r²SCAN with HSE06 band edges run on RbNa2BO3 (space group #59), Pr at the Na position (remark: further charges may be stable) finished: emission FWHM at 300 K for hole capture in charge state +1 = 0.65 eV